Simulation summary

Crystal  Space group  Functional  Result
Sc2RuZn2  I4/mmm  r2SCAN  cell volume V 168.9 Å³; number of atoms in the cell 10
Al4GaP2As3  R3m, rhombohedral  PET-OMat-S (machine-learned potential)  unit-cell volume (hexagonal axes) 673.8 Å³; number of formula units Z 3